When Cu3Ag in C2/m is calculated with r2SCAN meta-GGA, the E_above_hull is 106 meV/atom, the cohesion energy is 3.53 eV per atom, the density of states at the Fermi energy is 0.29 per eV per atom, the bare electronic specific heat coefficient γ is 2.72 mJ/(mol K²) and the ρ is 9.54 g/cm^3.
We ran r2SCAN meta-GGA on SrLa<sub>2</sub>Ta<sub>2</sub>N<sub>6</sub> in I4/mmm, #139 and found that its S<sub>vib</sub>(50 K) is 24 J/(mol K), its S<sub>vib</sub>(100 K) is 81 J/(mol K), its S<sub>vib</sub>(200 K) is 187 J/(mol K), its S<sub>vib</sub>(298 K) is 270 J/(mol K), its S<sub>vib</sub>(600 K) is 438 J/(mol K) and its S<sub>vib</sub>(1000 K) is 573 J/(mol K).
When Ba<sub>3</sub>PdAu<sub>3</sub> in Imm2, #44 is calculated with r2SCAN meta-GGA, the E_above_hull is 12 meV/atom, the cohesion energy is 3.68 eV per atom, the density of states at the Fermi energy is 0.50 per eV per atom, the bare electronic specific heat coefficient γ is 8.19 mJ/(mol K²), the ρ is 8.50 g/cm^3 and the formation energy E<sub>f</sub> calculated with spin–orbit coupling (SOC) is -0.743 eV per atom.
We ran PBEsol+DMFT at 600 K with a fixed double counting on Ti<sub>3</sub>VMn<sub>2</sub>C in F-43m, #216 and found that its share of the density of states projected onto magnetic ions at the poorer gap edge in dynamical mean-field theory (0 if there is no gap or a wide band sets it) is 0.00 % and its electronic heat capacity coefficient by DMFT is 23.8 mJ/(mol K²).
We ran r2SCAN meta-GGA on Sr2Rh2ZnIn in Ibam and found that its E_above_hull is 89 meV/atom, its cohesion energy is 3.45 eV per atom, its density of states at the Fermi energy is 0.39 per eV per atom, its bare electronic specific heat coefficient γ is 5.46 mJ/(mol K²) and its ρ is 6.53 g/cm^3.
When Mg<sub>2</sub>Nb<sub>2</sub>Sc in I4/mmm, #139 is calculated with PBEsol+DMFT, the electronic specific heat coefficient is 9.895 mJ/(mol K²).
When Sc3SiN2 in P63/mmc is calculated with r2SCAN meta-GGA, the E_above_hull is 98 meV/atom, the cohesion energy is 6.03 eV per atom, the density of states at the Fermi energy is 0.18 per eV per atom, the bare electronic specific heat coefficient γ is 2.46 mJ/(mol K²) and the ρ is 3.83 g/cm^3.
We ran r2SCAN meta-GGA on LiO<sub>3</sub> in Imm2, #44 and found that its heat capacity at 50 K and constant volume is 11.2 J/(mol K), its heat capacity at 100 K and constant volume is 35.6 J/(mol K), its heat capacity at 200 K and constant volume is 61.6 J/(mol K), its heat capacity at 298 K and constant volume is 74.0 J/(mol K), its heat capacity at 600 K and constant volume is 90.0 J/(mol K) and its heat capacity at 1000 K and constant volume is 95.6 J/(mol K).
When a film with its surfaces parallel to the (10-10) planes of Sc<sub>6</sub>MnAs<sub>2</sub> (film thickness ~12 Å, plane indexed on the ordered lattice, La replacing the outermost Sc atoms) is calculated with PBEsol+DMFT, the electronic specific heat coefficient is 22.176 mJ/(mol K²).
We ran r2SCAN meta-GGA on LaPtGa<sub>2</sub> in Cmcm, #63 and found that its E_above_hull is 45 meV/atom, its cohesion energy is 4.79 eV per atom, its density of states at the Fermi energy is 0.68 per eV per atom, its bare electronic specific heat coefficient γ is 6.36 mJ/(mol K²), its ρ is 9.39 g/cm^3 and its formation energy E<sub>f</sub> calculated with spin–orbit coupling (SOC) is -0.962 eV per atom.
When bulk Cu<sub>9</sub>Al<sub>4</sub> is calculated with r2SCAN meta-GGA, the relative volume change upon formation from the pure elements is -3.79 %, the formation enthalpy is -289 kJ/mol and the energy above the convex hull of competing phases is -25 kJ/mol.
We ran r2SCAN meta-GGA on Ca<sub>3</sub>Zn<sub>2</sub> in P4<sub>2</sub>/mnm, #136 and found that its E_above_hull is 8 meV/atom, its cohesion energy is 2.03 eV per atom, its density of states at the Fermi energy is 0.52 per eV per atom, its bare electronic specific heat coefficient γ is 6.10 mJ/(mol K²) and its ρ is 3.01 g/cm^3.
We ran r2SCAN meta-GGA on Hf<sub>3</sub>Ir<sub>2</sub>Ga<sub>3</sub> in P-62m, #189 and found that its E_above_hull is 108 meV/atom, its cohesion energy is 5.97 eV per atom, its density of states at the Fermi energy is 0.34 per eV per atom, its bare electronic specific heat coefficient γ is 6.48 mJ/(mol K²), its ρ is 13.12 g/cm^3 and its formation energy E<sub>f</sub> calculated with spin–orbit coupling (SOC) is -0.736 eV per atom.
We ran DFT (PBEsol) on CuCdInS<sub>3</sub> in Cm, #8 and found that its frequency of the lowest Γ-point optical mode (negative values denote imaginary frequencies) is 53.17 cm⁻¹, its average linear thermal expansion coefficient at 300 K is 5.542 10⁻⁶/K, its Grüneisen parameter at 300 K is 0.673, its isobaric heat capacity at 300 K is 138.30 J/(mol K) and its absolute entropy at 298.15 K is 208.02 J/(mol K).
When Ti5VSn2O2 in Amm2 is calculated with PBEsol+DMFT, the electronic specific heat coefficient is 23.30 mJ/(mol K²).
We ran PBEsol+DMFT on Cu5Co7 in P3m1 and found that its electronic specific heat coefficient is 128.0 mJ/(mol K²).